crystal, space group, system, functional, remark, result
Al3In3Rh2, #26, under 2 GPa, LDA, -, density of states within about 0.4 eV of the Fermi level 0.359 states/eV per atom
FeIr9Rh2, #123, -, PBEsol, -, density of states within about 0.4 eV of the Fermi level 1.098 states/eV per atom; spin polarisation near the Fermi level 6.47 %; largest spin moment on one atom 2.062 μB
triiron tetraselenide, #148, "nickel dopant on an iron site, 1 out of 12", PBEsol, -, density of states within about 0.4 eV of the Fermi level 0.703 states/eV per atom; spin polarisation near the Fermi level -4.06 %; net spin moment of the cell 17.39 μB; largest spin moment on one atom 1.811 μB
C2Ge3La2SiW4, #107, uniaxially strained by +0.8% along [110], rMS-RPBEl, -, density of states within about 0.4 eV of the Fermi level 0.447 states/eV per atom
Ag2Cu6Rh, #44, -, r²SCAN, -, density of states within about 0.4 eV of the Fermi level 0.428 states/eV per atom; energy of mixing from RhCu8 and RhAg8 in the I4/mmm structure 76.76 meV/atom
Au4In8Ti3Zr, #139, -, PBEsol, -, density of states within about 0.4 eV of the Fermi level 0.509 states/eV per atom; energy of mixing from TiAuIn2 and ZrAuIn2 in the P4/mmm structure 4.025 meV/atom
Ga2GeSiSr3, #5, -, HSE06, -, density of states within about 0.4 eV of the Fermi level 0.233 states/eV per atom
HfIrO6Sr2, #12, "neutral strontium interstitial, supercell size: 30 atoms", PBEsol, -, density of states within about 0.4 eV of the Fermi level 0.330 states/eV per atom; spin polarisation near the Fermi level -5.33 %; net spin moment of the cell 0.371 μB; largest spin moment on one atom 0.093 μB
Hf4S5Te3, #6, "neutral hafnium interstitial, supercell size: 24 atoms", rVV10, -, density of states within about 0.4 eV of the Fermi level 0.415 states/eV per atom
Sr3Ca3Si10, C2, -, r²SCAN, -, density of states within about 0.4 eV of the Fermi level 0.339 states/eV per atom
Ru2ScZr, #225, -, v2-sregTM, "doubtful: the average over energy may be far from the value at the Fermi level itself, and can even change the other way", density of states within about 0.4 eV of the Fermi level 0.489 states/eV per atom
Ba5Bi3O, Fmmm, "neutral Ba vacancy (12-fold site), 36-atom cell", r²SCAN+D3(BJ), -, density of states within about 0.4 eV of the Fermi level 0.191 states/eV per atom